Computed values

## Y2Mo4O15 in P21/c
r2SCAN shifted to the HSE06 gap results
refractive index at long wavelengths: 1.97
electronic permittivity: 3.88
refractive index at 589 nm: 2.02
birefringence at long wavelengths: 0.062
birefringence at 589 nm: 0.065
Abbe number: 27

## Co₂KCs₃Br₈ in P-3m1
r2SCAN+U+rVV10 shifted to the HSE06 gap results
refractive index at long wavelengths: 1.69
electronic permittivity: 2.84
refractive index at 589 nm: 1.71
birefringence at long wavelengths: 0.039
birefringence at 589 nm: 0.044
Abbe number: 33

## C12H12CdN10O2 in P21/c
r2SCAN+rVV10 shifted to the HSE06 gap results
refractive index at long wavelengths: 1.83
electronic permittivity: 3.35
refractive index at 589 nm: 1.88
birefringence at long wavelengths: 0.225
birefringence at 589 nm: 0.251
Abbe number: 21

## santite (KB₅O₆(OH)₄·2H₂O)
r2SCAN+rVV10 shifted to the HSE06 gap results
refractive index at long wavelengths: 1.46
electronic permittivity: 2.15
refractive index at 589 nm: 1.47
birefringence at long wavelengths: 0.049
birefringence at 589 nm: 0.050
Abbe number: 87
measured: refractive index 1.436 (santite, at 589 nm, single value given for orthorhombic crystal)

## MnCoKCl₅ in C2/c
r2SCAN+U+rVV10 shifted to the HSE06 gap results
refractive index at long wavelengths: 1.72
electronic permittivity: 2.96
refractive index at 589 nm: 1.75
birefringence at long wavelengths: 0.028
birefringence at 589 nm: 0.031
Abbe number: 36

## Pu₂MgI₆ in C2/m
r2SCAN+rVV10 shifted to the HSE06 gap results
refractive index at long wavelengths: 2.63
electronic permittivity: 6.92
refractive index at 589 nm: 1.74
birefringence at long wavelengths: 0.993
birefringence at 589 nm: 1.091
onset of direct absorption at 1 per μm: 1.10 eV

## Mg₁₂Ba₂Si₇ in P-3
r2SCAN shifted to the HSE06 gap results
refractive index at long wavelengths: 4.44
electronic permittivity: 19.7
refractive index at 589 nm: 5.23
birefringence at long wavelengths: 0.142
birefringence at 589 nm: 0.272
onset of direct absorption at 1 per μm: 0.65 eV

## UK₂O₄ in I4/mmm
r2SCAN shifted to the HSE06 gap with spin–orbit coupling results
refractive index at long wavelengths: 1.83
electronic permittivity: 3.34
refractive index at 589 nm: 1.87
birefringence at long wavelengths: 0.016
birefringence at 589 nm: 0.001
Abbe number: 27

## CuGdPbS₃ in Cmcm
r2SCAN shifted to the HSE06 gap results
refractive index at long wavelengths: 2.84
electronic permittivity: 8.04
refractive index at 589 nm: 3.12
birefringence at long wavelengths: 0.150
birefringence at 589 nm: 0.192
onset of direct absorption at 1 per μm: 2.63 eV

## HgCa₂SrF₈ in Pmmm
r2SCAN shifted to the HSE06 gap results
refractive index at long wavelengths: 1.54
electronic permittivity: 2.36
refractive index at 589 nm: 1.55
birefringence at long wavelengths: 0.005
birefringence at 589 nm: 0.006
Abbe number: 66

## V₃Bi₂K₃O₁₂ in C2/c
r2SCAN shifted to the HSE06 gap results
refractive index at long wavelengths: 2.00
electronic permittivity: 4.01
refractive index at 589 nm: 2.06
birefringence at long wavelengths: 0.037
birefringence at 589 nm: 0.041
Abbe number: 22

## Tl₃Cs₂F₅ in C2/m
r2SCAN shifted to the HSE06 gap results
refractive index at long wavelengths: 1.83
electronic permittivity: 3.35
refractive index at 589 nm: 1.89
birefringence at long wavelengths: 0.040
birefringence at 589 nm: 0.068
Abbe number: 18

## BeRb₂Po₂ in Ibam
r2SCAN+rVV10 shifted to the HSE06 gap results
refractive index at long wavelengths: 2.31
electronic permittivity: 5.32
refractive index at 589 nm: 2.53
birefringence at long wavelengths: 0.126
birefringence at 589 nm: 0.148
onset of direct absorption at 1 per μm: 2.45 eV

## Li2SrVCl6 in R3
r2SCAN+U shifted to the HSE06 gap results
refractive index at long wavelengths: 1.71
electronic permittivity: 2.91
refractive index at 589 nm: 1.73
birefringence at long wavelengths: 0.004
birefringence at 589 nm: 0.004
Abbe number: 48

## C₁₃H₂₀BrNO₄ in P-1
r2SCAN+rVV10 shifted to the HSE06 gap results
refractive index at long wavelengths: 1.64
electronic permittivity: 2.69
refractive index at 589 nm: 1.66
birefringence at long wavelengths: 0.158
birefringence at 589 nm: 0.172
Abbe number: 45

## C8H13N2O5P in Pc
r2SCAN+rVV10 shifted to the HSE06 gap results
refractive index at long wavelengths: 1.66
electronic permittivity: 2.76
refractive index at 589 nm: 1.69
birefringence at long wavelengths: 0.106
birefringence at 589 nm: 0.119
Abbe number: 35

## TiFr₄Se₄ in I-42m
r2SCAN+rVV10 shifted to the HSE06 gap results
refractive index at long wavelengths: 2.07
electronic permittivity: 4.26
refractive index at 589 nm: 2.20
birefringence at long wavelengths: 0.014
birefringence at 589 nm: 0.016
Abbe number: 8.7

## PtICl₃ in C2/m
r2SCAN+rVV10 shifted to the HSE06 gap results
refractive index at long wavelengths: 2.74
electronic permittivity: 7.52
refractive index at 589 nm: 3.61
birefringence at long wavelengths: 0.376
birefringence at 589 nm: 1.022
onset of direct absorption at 1 per μm: 1.73 eV

## FeVO3 in P21/c
r2SCAN+U shifted to the HSE06 gap results
refractive index at long wavelengths: 2.43
electronic permittivity: 5.90
refractive index at 589 nm: 2.97
birefringence at long wavelengths: 0.366
birefringence at 589 nm: 0.822
onset of direct absorption at 1 per μm: 2.04 eV

## K2H4TeO6 in C2/c
r2SCAN+rVV10 shifted to the HSE06 gap results
refractive index at long wavelengths: 1.59
electronic permittivity: 2.52
refractive index at 589 nm: 1.60
birefringence at long wavelengths: 0.029
birefringence at 589 nm: 0.028
Abbe number: 54

## MnLi₂P₄O₁₂ in Pnma
r2SCAN+U shifted to the HSE06 gap results
refractive index at long wavelengths: 1.60
electronic permittivity: 2.54
refractive index at 589 nm: 1.61
birefringence at long wavelengths: 0.030
birefringence at 589 nm: 0.031
Abbe number: 77

## WO₅P in C2/c
r2SCAN+U shifted to the HSE06 gap results
refractive index at long wavelengths: 2.09
electronic permittivity: 4.36
refractive index at 589 nm: 2.12
birefringence at long wavelengths: 0.362
birefringence at 589 nm: 0.248
onset of direct absorption at 1 per μm: 1.32 eV

## K5NpO6 in C2/m
r2SCAN shifted to the HSE06 gap with spin–orbit coupling results
refractive index at long wavelengths: 1.78
electronic permittivity: 3.18
refractive index at 589 nm: 1.83
birefringence at long wavelengths: 0.013
birefringence at 589 nm: 0.016
Abbe number: 21

## CaV2O6·4H2O in P-1
r2SCAN shifted to the HSE06 gap results
refractive index at long wavelengths: 1.81
electronic permittivity: 3.26
refractive index at 589 nm: 1.85
birefringence at long wavelengths: 0.133
birefringence at 589 nm: 0.141
Abbe number: 26
measured: refractive index 1.77 (rossite, at 589 nm, single listed index)

## ZnC₄N₂H₄I₂ in P2₁/m
r2SCAN+rVV10 shifted to the HSE06 gap results
refractive index at long wavelengths: 1.90
electronic permittivity: 3.60
refractive index at 589 nm: 1.99
birefringence at long wavelengths: 0.265
birefringence at 589 nm: 0.347
onset of direct absorption at 1 per μm: 2.71 eV

## C15H17Cl2NO2 in P-1
r2SCAN+rVV10 shifted to the HSE06 gap results
refractive index at long wavelengths: 1.70
electronic permittivity: 2.88
refractive index at 589 nm: 1.73
birefringence at long wavelengths: 0.225
birefringence at 589 nm: 0.250
Abbe number: 31

## TiGeO₄ in P2₁/c
r2SCAN shifted to the HSE06 gap results
refractive index at long wavelengths: 2.21
electronic permittivity: 4.90
refractive index at 589 nm: 2.29
birefringence at long wavelengths: 0.164
birefringence at 589 nm: 0.174
Abbe number: 22

## RhK₂CsO₄ in I-42m
r2SCAN shifted to the HSE06 gap results
refractive index at long wavelengths: 1.85
electronic permittivity: 3.43
refractive index at 589 nm: 1.98
birefringence at long wavelengths: 0.079
birefringence at 589 nm: 0.155
onset of direct absorption at 1 per μm: 2.57 eV

## CoMn2Fe3(PO4)6 in P1
r2SCAN+U shifted to the HSE06 gap results
refractive index at long wavelengths: 1.93
electronic permittivity: 3.74
refractive index at 589 nm: 2.13
birefringence at long wavelengths: 0.227
birefringence at 589 nm: 0.411
onset of direct absorption at 1 per μm: 2.36 eV

## AuAsF₆ in F-43m
r2SCAN shifted to the HSE06 gap results
refractive index at long wavelengths: 1.53
electronic permittivity: 2.34
refractive index at 589 nm: 1.55
Abbe number: 38
onset of direct absorption at 1 per μm: 3.76 eV
calculated onset above band gap: 0.67 eV

## MgCuP₂O₇ in C2
r2SCAN shifted to the HSE06 gap results
refractive index at long wavelengths: 1.68
electronic permittivity: 2.81
refractive index at 589 nm: 1.70
birefringence at long wavelengths: 0.090
birefringence at 589 nm: 0.106
Abbe number: 39

## WNb₂NaO₈ in P-1
r2SCAN+U shifted to the HSE06 gap results
refractive index at long wavelengths: 2.57
electronic permittivity: 6.62
refractive index at 589 nm: 2.29
birefringence at long wavelengths: 0.646
birefringence at 589 nm: 0.524
onset of direct absorption at 1 per μm: 1.26 eV